First-principles data

Within SevenNet-0 (machine-learned potential), rhombohedral Ca₂LaTaO₆ (No. 148) is found to have a formation energy of -3.14 eV per atom.

Within r2SCAN+rVV10, orthorhombic Bi₄Se₃S₃ (No. 26) is found to have a formation energy of -0.43 eV per atom.

tetragonal Mg₂YIn₅O₂ (No. 139) was studied in MACE-MPA-0 (machine-learned potential), where its formation energy equals -0.60 eV per atom.

cubic LuWF₆ (No. 225) was studied in r2SCAN+SOC, where its formation energy equals -3.03 eV per atom.

Within r2SCAN+U, CaCuCmO3Cl (P4/nmm) is found to have a formation energy of -2.59 eV per atom.

Within r2SCAN+U, K3Np(PO4)2 (P21/m) is found to have a formation energy of -2.83 eV per atom.

monoclinic BiAuOS (No. 4) was studied in r²SCAN, where its formation energy equals -0.63 eV per atom.

Within r2SCAN+rVV10, B4ON3F (Cm) is found to have a formation energy of -1.82 eV per atom.

orthorhombic Lu₄Se₃O₄ (No. 38) was studied in r²SCAN, where its formation energy equals -3.04 eV per atom.

Within r²SCAN, orthorhombic Ca₂Au₃Al₄Ge₂ (No. 65) is found to have a formation energy of -0.63 eV per atom.

Within r²SCAN, cubic TaCo₄Rh (No. 216) is found to have a formation energy of -0.17 eV per atom.

Within r²SCAN, orthorhombic Ni₈ZnHg₅Ge₂ (No. 38) is found to have a formation energy of 0.14 eV per atom.